DFT results

DFT-r2SCAN predicts that MgMnO3 (space group No. 63) (fixed MgVO3 cell) has a mean nearest-neighbor separation of 1.822 Å and an average distance from the Mn site to its first coordination shell of 1.697 Å.
DFT-HSE06 predicts that Fr2SnI4(1 0 0) surface (space group No. 139) (d_slab = 6.1 Å) has a mean nearest-neighbor separation of 3.301 Å, a separation of the film's two opposite outermost atomic planes of 3.257 Å and a shortest nearest-neighbor distance of 2.956 Å.
DFT-HSE06 gives the (11-20) surface of InAl3As2Sb2 (space group P3m1) (8.5 Å film) a mean nearest-neighbor separation of 2.542 Å, a separation of the film's two opposite outermost atomic planes of 7.664 Å and a shortest nearest-neighbor distance of 2.396 Å.
DFT-PBEsol gives UPdSb2 (space group No. 129) (+3% biaxial (001) strain at constant perpendicular cell length) a mean nearest-neighbor separation of 2.963 Å, a shortest Sb–X distance (X in the first shell) of 2.768 Å and a longest Sb–neighbour distance in the first coordination sphere of 3.292 Å.
DFT-PBEsol predicts that Mn3Ga4(0001) surface (space group No. 166) (d_slab = 19.5 Å) has a mean nearest-neighbor separation of 2.470 Å, a separation of the film's two opposite outermost atomic planes of 17.93 Å and a shortest nearest-neighbor distance of 2.423 Å.
DFT-r2SCAN predicts that RuCu4Au4 (space group No. 139) (fixed RuCu4Ni4 cell) has a mean nearest-neighbor separation of 2.431 Å and an average Au-site bond length (12 nearest neighbors) of 2.549 Å.
DFT-r2SCAN gives Pd4NiAuSn2 (space group No. 47) (fixed Pd4NiCuSn2 cell) a mean nearest-neighbor separation of 2.727 Å and an average Au-site bond length (12 nearest neighbors) of 2.771 Å.
rVV10 predicts that a sheet of CdSbI (space group P21/m) (1 layer) has a mean nearest-neighbor separation of 2.858 Å, a thickness t measured between outermost atomic centres of 8.426 Å, a unit cell dimension a of 4.342 Å and a b lattice parameter of 4.995 Å.
DFT-PBEsol gives a slab cut parallel to the (100) plane of VRh2 (ca. 10 Å thick, outermost rhodium exchanged for nickel) a mean nearest-neighbor separation of 2.454 Å, a thickness t measured between outermost atomic centres of 9.218 Å and a first-neighbor distance from a substitutional site to the film's host atoms of 2.437 Å.
HSE06+D3 predicts that bcc argon (space group No. 229) (remark: doubtful: two programs disagree under rVV10) has a mean nearest-neighbor separation of 3.818 Å, a unit cell dimension a of 4.408 Å and a minimum distance from Ar to any other atom of 3.818 Å.
DFT-r2SCAN gives the (100) surface of SrNiSiN (space group P4/nmm) (3.7 Å film) a mean nearest-neighbor separation of 2.005 Å, a separation of the film's two opposite outermost atomic planes of 1.952 Å and a shortest nearest-neighbor distance of 1.663 Å.
DFT-r2SCAN gives InAl2AsSb2 (space group No. 156) (fixed InGa2AsSb2 cell) a mean nearest-neighbor separation of 2.631 Å and an average Al-site bond length (4 nearest neighbors) of 2.634 Å.
DFT-PBEsol predicts that ZnSb2SeSCl2 (space group No. 8) (fixed HgSb2SeSCl2 cell) has a mean nearest-neighbor separation of 2.601 Å and an average Zn-site bond length (12 nearest neighbors) of 3.441 Å.
HSE06+D3 predicts that a sheet of At (space group Cmce) (1 layer) has a mean nearest-neighbor separation of 2.936 Å, a thickness t measured between outermost atomic centres of 0.000 Å, a unit cell dimension a of 4.734 Å and a b lattice parameter of 10.10 Å.
DFT-r2SCAN predicts that Ca2CrO4 (space group I4/mmm) (+4.5% shear strain between [110] and [001]) has a mean nearest-neighbor separation of 2.002 Å, a shortest Cr–X distance (X in the first shell) of 1.846 Å and a longest Cr–neighbour distance in the first coordination sphere of 1.969 Å.
DFT-PBEsol gives Ba6CaMg(1 0 0) surface (space group No. 139) (d_slab = 15.9 Å) a mean nearest-neighbor separation of 3.854 Å, a separation of the film's two opposite outermost atomic planes of 13.34 Å and a shortest nearest-neighbor distance of 3.530 Å.